Simulation summary

| formula | space group | functional | remark | result |
|---|---|---|---|---|
| VCrFe4Pt18 | I4/mmm, #139 | PBEsol | not the ground state | cell volume 690.9 Å³; number of formula units Z 2 |
| CuCoScF7 | P21/c | r2SCAN+U | - | cell volume 985.6 Å³; number of formula units Z 8 |
| SrAgAu4 | F-43m | r2SCAN | - | cell volume (Z = 4) 494.2 Å³ |
| CoNb2(P2O7)3 | P21/c | r2SCAN+U | - | cell volume (60 atoms) 797.4 Å³; volume per atom 13.29 Å³ |
| V2AuGe | P4/mmm | r2SCAN | - | cell volume (4 atoms) 60.72 Å³ |
| RbCuGaF6 | P312, #149 | PBEsol | - | cell volume (9 atoms) 146.5 Å³ |
| RbTlPdF3Br | Pm | vdW-DF | - | cell volume 173.9 Å³; number of atoms in the cell 7 |
| Na2NiSnO4 | P2/m | r2SCAN | - | cell volume 89.52 Å³; number of formula units Z 1 |
| Cu2Ga2SeTe3 | Cm, #8 | PBEsol | doubtful: it relaxed to a cell whose proportions differ from the given one's by over 8% | cell volume 817.9 Å³; number of formula units Z 4 |
| CdSn3O4 | P4mm, #99 | optB88-vdW | - | cell volume 147.2 Å³; number of formula units Z 1 |
| MoSe3 | Imma | WC | - | cell volume (Z = 4) 354.3 Å³ |
| GaAlNSb | P3m1, #156 | PET-MAD-S 1.6 (machine-learned potential) | - | cell volume (4 atoms) 75.79 Å³ |
| Sr2PbNbO6 | P4/mmm, #123 | r2SCAN | - | cell volume (10 atoms) 147.4 Å³ |
| MgHgTeSe | Cm, #8 | r2SCAN | - | cell volume (16 atoms) 495.0 Å³ |
| Zr8CuCd | P4/mmm, #123 | r2SCAN+rVV10 | - | cell volume 428.4 Å³; number of atoms in the cell 20; volume per atom 21.42 Å³ |
| ReSTe | R3m | PBE+D3(BJ) | - | cell volume (hexagonal axes, Z = 3) 177.1 Å³ |